DFT results

Ru2 Sc3 Si4 [No. 12] / r²SCAN / energy above the convex hull 46 meV atom⁻¹ / E_coh 5.69 eV/atom / DOS at the Fermi level 0.48 per eV per atom / bare linear specific-heat coefficient γ_b 10.17 mJ/(mol K²) / mass density 5.02 g/cm^3
a-Ta59Nb23Al18 / r²SCAN (remark: a learned potential made the glass; some cells are partly ordered) / DOS at the Fermi level 0.75 per eV per atom / bare Sommerfeld coefficient 2.2 ×10⁻⁴ k_B/K per atom
Mn3Fe3Si2 [R3m] / r²SCAN / vibrational entropy at 50 K 10.4 J/(mol K) / vibrational entropy at 100 K 48.0 J/(mol K) / vibrational entropy at 200 K 135.2 J/(mol K) / vibrational entropy at 298 K 202.4 J/(mol K) / vibrational entropy at 600 K 333.6 J/(mol K) / vibrational entropy at 1000 K 433.6 J/(mol K)
Au1 Ge4 Sr2 Zn3 [No. 115] / r²SCAN / energy above the convex hull 33 meV atom⁻¹ / E_coh 3.12 eV/atom / DOS at the Fermi level 0.29 per eV per atom / bare linear specific-heat coefficient γ_b 6.9 mJ/(mol K²) / mass density 6.96 g/cm^3 / energy of formation including the spin-orbit interaction -0.433 eV/atom
Al1 Hf3 In1 Ti3 [No. 25] / PBEsol+DMFT / electronic specific heat coefficient C_el/T 18.584 mJ/(mol K²)
Al3 Co4 Nb1 [No. 139], +2% biaxial strain in the (001) plane, other dimensions held / PBEsol+DMFT / electronic specific heat coefficient C_el/T 40.848 mJ/(mol K²)
amorphous Si66B34 oxynitride with 13% N / r2SCAN+rVV10 (remark: a learned potential made the glass; the cells have voids) / phonon entropy at room temperature 1.54 k_B per atom / ZPE 114 meV atom⁻¹
La4Sb2Te [I-42d] / r2SCAN+rVV10 / energy above the convex hull 36 meV atom⁻¹ / E_coh 4.99 eV/atom / DOS at the Fermi level 0.97 per eV per atom / bare linear specific-heat coefficient γ_b 16.03 mJ/(mol K²) / mass density 6.86 g/cm^3 / energy of formation including the spin-orbit interaction -1.417 eV/atom
Cu1 O3 V1 [No. 63] / PBEsol+DMFT / electronic specific heat coefficient C_el/T 27.625 mJ/(mol K²)
TaRh2Al [P4/mmm] / PBEsol+DMFT / electronic specific heat coefficient C_el/T 4.704 mJ/(mol K²)
Mo1 Pt2 [No. 71] / r²SCAN / energy above the convex hull 0.0 meV atom⁻¹ / E_coh 6.05 eV/atom / DOS at the Fermi level 0.60 per eV per atom / bare linear specific-heat coefficient γ_b 4.23 mJ/(mol K²) / mass density 17.81 g/cm^3 / energy of formation including the spin-orbit interaction -0.372 eV/atom
C7H5CuN3O2 [No. 62] / r2SCAN+rVV10 / C_V at 50 K 45 J/(mol K) / C_V at 100 K 90 J/(mol K) / C_V at 200 K 148 J/(mol K) / C_V at 298 K 196 J/(mol K) / C_V at 600 K 302 J/(mol K) / C_V at 1000 K 367 J/(mol K)